{"compound": "Ti3TaSe8", "space_group": "P-3m1", "method": "rev-vdW-DF2", "unit cell volume [Å³]": 258.7, "number of atoms in the cell": 12, "volume per atom [Å³]": 21.56}